Calculated properties

r²SCAN+U predicts that Li2V6O15 (space group C2/m) has an energy above the convex hull of 29 meV/atom, a N(E_F) of 0.12 per eV per atom, a bare Sommerfeld coefficient of 6.7 mJ/(mol K²) and a crystal density of 3.57 g cm⁻³.

r²SCAN predicts that Mg₂Ag₂Zn₁₅ (space group R-3m, rhombohedral) has an energy above the convex hull of 36 meV/atom, a cohesive energy per atom of 1.68 eV/atom, a N(E_F) of 0.25 per eV per atom, a bare Sommerfeld coefficient of 11.4 mJ/(mol K²) and a crystal density of 7.02 g cm⁻³.

r²SCAN predicts that CaMg₂Ga (space group P4/nmm, tetragonal) has an energy above the convex hull of 41 meV/atom, a cohesive energy per atom of 2.35 eV/atom, a N(E_F) of 0.40 per eV per atom, a bare Sommerfeld coefficient of 3.76 mJ/(mol K²) and a crystal density of 2.66 g cm⁻³.

r²SCAN predicts that Ca₂Pt₃Zn₄In (space group P-4m2, tetragonal) has an energy above the convex hull of 69 meV/atom, a cohesive energy per atom of 3.62 eV/atom, a N(E_F) of 0.31 per eV per atom, a bare Sommerfeld coefficient of 7.3 mJ/(mol K²), a crystal density of 9.05 g cm⁻³ and a formation energy with SOC of -0.646 eV/atom.